Ti3TaPd [#12] was studied in r2SCAN, where its average partial charge on titanium by Bader partitioning equals 0.70 e, its average partial charge on tantalum by Bader partitioning equals -0.51 e and its average partial charge on palladium by Bader partitioning equals -1.58 e. YNi2Cu4 [#139] was studied in r2SCAN, where its average partial charge on yttrium by Bader partitioning equals 1.69 e, its average partial charge on nickel by Bader partitioning equals -0.21 e and its average partial charge on copper by Bader partitioning equals -0.32 e. tritellurium dichloride [#14] was studied in r2SCAN+rVV10, where its average partial charge on tellurium by Bader partitioning equals 0.39 e and its average partial charge on chlorine by Bader partitioning equals -0.58 e. Within r2SCAN+rVV10, Ba2AlSbS5 [#62] is found to have an average partial charge on barium by Bader partitioning of 1.52 e, an average partial charge on aluminum by Bader partitioning of 2.33 e, an average partial charge on antimony by Bader partitioning of 1.29 e and an average partial charge on sulfur by Bader partitioning of -1.33 e. Y5Ir19Si12 [P-62m] was studied in r2SCAN, where its average partial charge on yttrium by Bader partitioning equals 1.83 e, its average partial charge on iridium by Bader partitioning equals -1.35 e and its average partial charge on silicon by Bader partitioning equals 1.38 e. C16H13Cl5CoN4 [#2] was studied in r2SCAN+rVV10, where its average partial charge on cobalt by Bader partitioning equals 1.16 e, its average partial charge on carbon by Bader partitioning equals 0.29 e, its average partial charge on nitrogen by Bader partitioning equals -1.33 e, its average partial charge on hydrogen by Bader partitioning equals 0.24 e and its average partial charge on chlorine by Bader partitioning equals -0.71 e. Within r2SCAN, Cu3ZrSe4 [#38] is found to have an average partial charge on copper by Bader partitioning of 0.47 e, an average partial charge on zirconium by Bader partitioning of 1.98 e and an average partial charge on selenium by Bader partitioning of -0.85 e. Within r2SCAN+rVV10, Fr2Cl13 [#2] is found to have an average partial charge on francium by Bader partitioning of 0.91 e and an average partial charge on chlorine by Bader partitioning of -0.14 e.